DFT results

[r2SCAN] CsWO2N (space group Pbcm): volume of the unit cell (Z = 4) = 425.8 Å³
[r2SCAN] Mo6Cu3Zn2Al13 (space group Pmmm): volume of the conventional unit cell = 346.1 Å³, number of atoms in the cell = 24
[r2SCAN+rVV10] InSnBi (space group P63/mmc): unit cell volume (Z = 2) = 172.2 Å³
[LDA] Cs2TiBr4I2 (space group Immm): cell volume V (18 atoms) = 574.3 Å³
[SevenNet-l3i5 (machine-learned potential)] spinel tritin tetranitride (space group Fd-3m): cell volume V (Z = 8) = 764.5 Å³, volume per atom = 13.65 Å³
[PET-OMAD-S (machine-learned potential)] K2CdBr2Cl2 (space group C2/m): unit cell volume = 418.1 Å³, number of atoms in the cell = 14, volume per atom = 29.86 Å³
[PET-OMat-S+D3(BJ) (machine-learned potential)] Ga3AlP2As2 (space group Cm): unit cell volume = 343.8 Å³, number of formula units Z = 2
[HSE06] CaFeOTe (space group Cmcm): cell volume V (16 atoms) = 332.2 Å³
[r2SCAN+rVV10] ZrAsTe (space group Immm): unit cell volume (12 atoms) = 285.6 Å³
[MS2] CsCl-type nickel monoaluminide: unit cell volume = 23.36 Å³, number of atoms in the cell = 2
[r2SCAN+rVV10] Cu2Ag6In (space group Immm): volume of the unit cell = 291.9 Å³, number of formula units Z = 2
[PBEsol] AgPt3Au2 (space group C2): volume of the unit cell (12 atoms) = 190.5 Å³
[rVV10] HfTi2Se6 (space group P-31m): unit cell volume = 212.3 Å³, number of formula units Z = 1
[LDA] CsNaSeF6 (space group P312): unit cell volume = 170.1 Å³, number of formula units Z = 1
[PBE] Pb3GeSn2 (space group P3m1): unit-cell volume = 225.6 Å³, number of formula units Z = 1, volume per atom = 37.60 Å³
[PBEsol] AgNaTa2O6 (space group Amm2): unit cell volume (Z = 2) = 246.7 Å³, volume per atom = 12.34 Å³
[r2SCAN+rVV10] Bi2Ni2S5 (space group P63/mmc): unit-cell volume = 383.0 Å³, number of atoms in the cell = 18
[PBE] Hf3SnO8 (space group I-42m): unit cell volume = 277.0 Å³, number of formula units Z = 2
[r2SCAN+rVV10] AgZnBSe3 (space group I-4): cell volume V = 2890 Å³, number of formula units Z = 24
[r2SCAN] CaRhIn2 (space group Pnma): unit-cell volume (Z = 8) = 712.3 Å³, volume per atom = 22.26 Å³
[r2SCAN] Mg2MnH7 (space group Pmn21): cell volume = 146.0 Å³, number of formula units Z = 2
[PBEsol] Mg2Au3Ag3 (space group Immm): unit cell volume = 273.2 Å³, number of atoms in the cell = 16, volume per atom = 17.07 Å³
[EAM (force field)] Fe3CoPt4Ni4 (space group Pmm2): cell volume = 144.3 Å³, number of formula units Z = 1
[r2SCAN] CsCuO (space group I4/mmm): conventional cell volume (Z = 8) = 587.4 Å³